Within rVV10, C14H6Br2O2 (space group P-1) is found to have a volume of the unit cell of 550.8 Å³ and a number of atoms in the cell of 48.

Li (space group I4/mmm, #139) was studied in PBEsol, where its cell volume V (2 atoms) equals 40.41 Å³.

Within HSEsol, CuCo₂VTa₂ (space group C2/m, #12) is found to have a unit-cell volume (12 atoms) of 154.2 Å³.

Within rVV10, Bi2Te3-type In₂Te₃ (space group R3̄m, #166) is found to have a volume of the unit cell (hexagonal axes, Z = 3) of 483.1 Å³.

Cd₅HgSe₅Te (space group Cm, #8) was studied in PBEsol, where its cell volume V (Z = 2) equals 703.2 Å³ and its volume per atom equals 29.30 Å³.

Within r2SCAN+rVV10, Sn₃Sr₂Na (space group Cmcm, #63) is found to have a unit cell volume of 798.2 Å³ and a number of atoms in the cell of 24.

Within HSE06, Al₂Li₂SeS₃ (space group C2, #5) is found to have a unit cell volume of 328.5 Å³ and a number of formula units Z of 2.

Within PET-OMat-S (machine-learned potential), Zr₃N (space group P6₃22, #182) is found to have a volume of the conventional unit cell (Z = 2) of 145.9 Å³ and a volume per atom of 18.24 Å³.

Within PET-OMat-S (machine-learned potential), NiPtSr₂O₆ (space group R3̄, #148) is found to have a volume of the unit cell (hexagonal axes, 30 atoms) of 380.4 Å³.

ordered MnP₀.₂₅Sb₀.₂₅As₀.₅ (space group Cm, #8) was studied in MACE-MPA-0 (machine-learned potential), where its conventional cell volume (32 atoms) equals 479.1 Å³ and its volume per atom equals 14.97 Å³.

Within AM05, Rh₃V₂ (space group Immm, #71) is found to have a unit cell volume (10 atoms) of 133.3 Å³.

HfZrSiTa (space group Pm, #6) was studied in PET-MAD-S 1.6 (machine-learned potential), where its conventional cell volume (8 atoms) equals 153.3 Å³ and its volume per atom equals 19.17 Å³.

Within SevenNet-0 (machine-learned potential), Nb₂CN (space group Pnnm, #58) is found to have a cell volume V of 89.54 Å³, a number of formula units Z of 2 and a volume per atom of 11.19 Å³.

Within rev-vdW-DF2, SnHfS₄ (space group C2/m, #12) is found to have a unit-cell volume (Z = 2) of 273.3 Å³.

Within r2SCAN, Sc₅Fe₃O₁₂ (space group P31m, #157) is found to have a unit cell volume (Z = 3) of 677.4 Å³.

Co₂PtPdO₄ (space group P2/m, #10) was studied in PBE, where its unit cell volume equals 84.34 Å³ and its number of formula units Z equals 1.

Within r2SCAN+U, LiMg14Ni4TcO20 (space group P21/m) is found to have a cell volume V (80 atoms) of 743.2 Å³ and a volume per atom of 9.290 Å³.

RuSrBa₂O₆ (space group R3̄, #148) was studied in MACE-MPA-0 (machine-learned potential), where its conventional cell volume (hexagonal axes) equals 484.1 Å³ and its number of formula units Z equals 3.

Within r2SCAN, Pd12Au3Sn (space group P4/mmm) is found to have a conventional cell volume of 250.2 Å³ and a number of atoms in the cell of 16.

Within r2SCAN, VMnInF₆ (space group P312, #149) is found to have a unit cell volume (Z = 1) of 149.4 Å³ and a volume per atom of 16.60 Å³.

BaMgAu2Zn (space group I-4m2) was studied in HSE06, where its cell volume V equals 243.9 Å³, its number of formula units Z equals 2 and its volume per atom equals 24.39 Å³.

Within HSE06, B19 IrW is found to have a unit cell volume (Z = 2) of 58.86 Å³.

Within PBEsol, BiRuO3 (space group R3c) is found to have a unit cell volume (hexagonal axes) of 353.6 Å³ and a number of formula units Z of 6.

Within WC, cubic SnNb₃ is found to have a unit cell volume (Z = 2) of 145.6 Å³.